C8H4ClN2OTl (P2_1/c, no. 14) / r²SCAN+rVV10 / 3p-projected electron count per Cl site in the occupied bands: 5.0 / centre of gravity of the occupied Cl 3p states with respect to the top of the valence band: -3.37 eV
LaHgO6I (P312) / r²SCAN+D3(BJ) / lowest Γ-point phonon frequency excluding acoustic modes (imaginary reported as negative): -37.18 cm^-1 / direction-averaged optical dielectric constant: 4.016 / n_∞ (orientational average): 2.004 / Δn (n_e − n_o): -0.139
CaCd2Cs3F9 (P-3m1, no. 164) / r2SCAN meta-GGA / E above hull: 0.0 meV atom⁻¹ / cohesive energy per atom: 4.01 eV atom⁻¹ / density: 5.11 g/cc
BIn2O12P3 (P6_3/m, no. 176) / r2SCAN meta-GGA / compression modulus: 67 GPa
La2ScPt4Si3 (P-4m2) / r2SCAN meta-GGA / average partial charge on lanthanum by Bader partitioning: 1.61 e / average partial charge on scandium by Bader partitioning: 1.53 e / average partial charge on platinum by Bader partitioning: -1.54 e / average partial charge on silicon by Bader partitioning: 0.48 e
AgIn2Ni2 (P4/mbm, no. 127) / r2SCAN meta-GGA / ε_1 at 633 nm: 1.5 / imaginary permittivity ε″ at 633 nm: 22
LaScSe2 (R-3m, no. 166) / r2SCAN meta-GGA / V/N: 24.1 Å³/atom
CdGdRbSe3 (Cmcm, no. 63) / r²SCAN+rVV10 / site magnetic moment (max.): 6.99 μ_B / μ_0M: 0.00 T / energetic preference for ferromagnetism over the lowest-lying alternative ordering: -2 meV per magnetic atom